Compound; Space group; Theory; Remark; Result
Fe3TiO6; P-1; r2SCAN+U; -; "cell volume V (Z = 2) 207.4 Å³; volume per atom 10.37 Å³"
CaAs₂O₆; P3̄1m, No. 162; r²SCAN; -; "unit cell volume 103.4 Å³; number of atoms in the cell 9"
LaZrPd₂Ge₂; P3̄m1, No. 164; SevenNet-0 (machine-learned potential); -; "unit cell volume (Z = 1) 122.9 Å³; volume per atom 20.49 Å³"
NaTbSe₄; P4/nbm, No. 125; r²SCAN; -; "unit cell volume (Z = 2) 291.8 Å³; volume per atom 24.32 Å³"
In₃AlP₃As; Amm2, No. 38; r²SCAN; -; "unit-cell volume 399.6 Å³; number of atoms in the cell 16; volume per atom 24.98 Å³"
TiRhCoZn; F4̄3m, No. 216; GGA-PBEsol; -; cell volume (16 atoms) 203.7 Å³
HfTeHBr; Cm; r2SCAN+rVV10; -; "unit-cell volume 166.4 Å³; number of atoms in the cell 8; volume per atom 20.80 Å³"
B2 TiRh; -; GGA-PBE; -; unit cell volume (Z = 1) 30.06 Å³
Sc₅Rh₂In₄; Pbam, No. 55; r²SCAN; -; "conventional cell volume (22 atoms) 450.3 Å³; volume per atom 20.47 Å³"
CsRbCd₂P₂; P4mm, No. 99; r²SCAN; -; "volume of the conventional unit cell 174.3 Å³; number of formula units Z 1"
CsCl-type TiPd; -; EAM (force field); -; "volume of the unit cell 33.53 Å³; number of formula units Z 1"
Y₄HfN₅; P3̄m1, No. 164; r²SCAN; -; unit cell volume (Z = 3) 418.5 Å³
SrLa2MnO5; I4/mcm; PBE+U; -; unit cell volume (36 atoms) 560.2 Å³
MnPt2Al4; R-3m; SOGGA; -; unit-cell volume (hexagonal axes, Z = 3) 309.6 Å³
Sr₂NiTl₂O₆; I4/mmm, No. 139; PBE+U; -; "unit-cell volume 334.8 Å³; number of formula units Z 2"
Cs₂TaSBr₅; I4mm, No. 107; PET-OMAD-S (machine-learned potential); -; cell volume V (18 atoms) 597.2 Å³
cubic antiperovskite K₃IO; -; r²SCAN; -; "unit cell volume 149.0 Å³; number of formula units Z 1"
Zn₂SnSe₄; P4̄2m, No. 111; AM05; -; "volume of the conventional unit cell (Z = 1) 174.9 Å³; volume per atom 24.99 Å³"
RbK₃F₄; Pm3̄m, No. 221; GGA-PBEsol; -; "conventional cell volume 156.0 Å³; number of formula units Z 1"
SrLiBi; P6₃/mmc, No. 194; HSE; -; "unit-cell volume 176.7 Å³; number of atoms in the cell 6"
LaCo12B6; R-3m; HSE; doubtful; volume of the conventional unit cell (hexagonal axes, Z = 3) 605.0 Å³
Cs₃TaNb₂O₉; P4mm, No. 99; GGA-PBEsol; -; unit cell volume (15 atoms) 265.2 Å³
BGe₂P; I4̄2d, No. 122; DFT-LDA; -; unit-cell volume (16 atoms) 258.0 Å³
NbPd; P4/nmm, No. 129; MS-PBEl; -; "conventional cell volume 65.66 Å³; number of atoms in the cell 4"
AlGa₃C₂O₂; Fmm2, No. 42; r²SCAN; -; "unit cell volume 380.2 Å³; number of formula units Z 4"
Sr₂PdPtSn₆; Amm2, No. 38; PET-MAD-S 1.6 (machine-learned potential); -; "cell volume 527.7 Å³; number of atoms in the cell 20"
In₃ScO₆; R3̄, No. 148; r²SCAN; -; unit cell volume (hexagonal axes, Z = 6) 775.4 Å³
Rb₄CuCd₃F₁₂; I4/mmm, No. 139; r²SCAN; -; volume of the conventional unit cell (Z = 2) 653.2 Å³
CrB-type NdPt; -; r²SCAN; -; cell volume V (Z = 4) 192.4 Å³
Ra₂PtPuO₆; Fm3̄m, No. 225; r2SCAN+U; -; unit cell volume (Z = 4) 614.8 Å³
Zr4Ta2SiC4; C2/m; r²SCAN; -; "unit-cell volume 321.8 Å³; number of formula units Z 2; volume per atom 14.63 Å³"
Ti₃Nb₂C₂N₃; I4/mmm, No. 139; r²SCAN; -; "cell volume V (20 atoms) 205.4 Å³; volume per atom 10.27 Å³"